DFT results

r2SCAN shifted to the HSE06 gap predicts that Ba₂O₆PuZr in Fm-3m has a long-wavelength refractive index of 1.99, an optical dielectric constant of 3.96, a refractive index at a wavelength of 589 nm of 2.03, an Abbe number of 39, an optical absorption edge at 1 μm⁻¹ (direct transitions only) of 4.03 eV and a calculated offset of the absorption onset above the band gap of 0.29 eV.
r2SCAN+rVV10 gives the (10-14) surface of MgHgTe2 in R3m (ending in half a plane of MgHg over 2 Te, from the bulk band edges) a surface electron affinity (EA) of 5.1 eV.
HSE06 + SOC gives In0.9375Ga0.0625As0.5625Sb0.4375/GaSb on In0.3125Ga0.6875Sb(001) a conduction band offset of the second layer with respect to the first layer of 0.537 eV, a valence band offset of the first layer with respect to the second layer of -0.304 eV, a calculated Eg(first layer) of 0.063 eV and a calculated Eg(second layer) of 0.296 eV.
HSE06 gives an Au_{Al} center in AlN glass (averaged over sites) (remark: this method missed its lab check in oxides; a learned potential made the glass; only 3 of 6 sites gave a value; often inside a band) a vertical level position in the gap measured from EV, charge change 0 to +1 of -0.19 eV and a 0 → +1 charge transition level below the conduction band bottom, atoms fixed in the relaxed structure of charge state 0 of 3.79 eV.
r2SCAN predicts that SrAu2Ga2 in I4/mmm has an EFG tensor eigenvalue Vzz for Sr of -1.74 ×10²¹ V/m², a strontium electric field gradient (EFG) asymmetry parameter of 0.00, a magnitude of the Sr quadrupole coupling constant of 12.9 MHz, a frequency of the uppermost Sr NQR line of 2.14 MHz, an EFG tensor eigenvalue Vzz for Ga of 0.87 ×10²¹ V/m² and a gallium electric field gradient (EFG) asymmetry parameter of 0.00.
r2SCAN gives Ca₂GaRh₂Zn₃ in Cm a worst-axis resistivity scaling figure of merit ρ0 × λ of 33.1 ×10⁻¹⁶ Ω m².
r2SCAN + SOC gives holes in Ag2SnTeSe2 in Cmc21 (remark: The undoped crystal's own electrons and holes change the coefficient by 10 μV/K or more up to 10¹⁸ per cm³ at 300 K, up to 10¹⁹ at 600 K and up to 10²⁰ at 900 K, and the second set's often at heavier doping and lower temperature too. Those values, of which some even have their sign reversed, hang on the gap, and on giving electrons and holes the same relaxation time. r2SCAN usually makes a gap too narrow. HSE06 gives these bands a gap of 0.63 eV) a maximum power factor divided by relaxation time at 300 K with a Seebeck coefficient magnitude of at least 100 μV/K of 5.4 ×10¹⁰ W/(m K² s).
HSE06 predicts that AsCu₃S₄ in P-43m (under an applied pressure of 0.5 GPa) (remark: without LO-TO splitting) has a highest optical phonon frequency at Γ of 355 cm^-1.
When KSb (P21/c) is measured, the band gap is 0.9 eV. HISS predicts that KSb in P21/c (on the r2SCAN+rVV10 structure) has a calculated VBM–CBM gap of 1.4 eV.
r2SCAN gives Co₂Ni₇Pt₂ in C2/m a magnetic moment per atom of 0.9 μB/atom.
r2SCAN shifted to the HSE06 gap gives lithium orthoniobate in Pmn2₁ a refractive index for 589 nm light polarised parallel to the a-axis of 1.83, a refractive index nb at 589 nm of 1.84 and a refractive index for 589 nm light polarised parallel to the c-axis of 1.84.
r2SCAN gives Ga₃NiRh₄ in Pmmm a per-atom electron population of the occupied Ni(3d) states of 8.6, an occupied Ni 3d band center relative to the Fermi level of -2.18 eV, a per-atom electron population of the occupied Rh(4d) states of 8.4, an occupied Rh 4d band center relative to the Fermi level of -2.93 eV, a per-atom electron population of the occupied Ga(4s) states of 1.0 and an occupied Ga 4s band center relative to the Fermi level of -7.93 eV.
r2SCAN predicts that Mg₂ScZr in P4mm has an unscreened Drude plasma energy of 3.31 eV, an unscreened plasma energy (minimum over polarisation directions) of 1.94 eV, a lowest bulk plasmon energy of 13.16 eV, a localized surface plasmon resonance quality factor −ε1/ε2 at 633 nm of 0.20, a solar energy absorption of an opaque layer of 37 % and a luminous transmittance T_lum for a 10 nm thin film of 19 %.
r2SCAN gives Ga₂Nb₂V in P4/mbm a magnetic moment per atom of 0.1 μB/atom.
r2SCAN predicts that YMg4Ir in Pmma has an ε2 at 3 eV excluding the intraband (Drude) term of 12 and an ε2 at 5 eV excluding the intraband (Drude) term of 4.9.
r2SCAN+rVV10 predicts that amorphous Hf59Ti29Y12 oxide (remark: a learned potential made the glass; this method failed its lab check; its conductivities tend to be low) has a thermal conductivity (Allen-Feldman, 600 K) of 1.04 W/mK.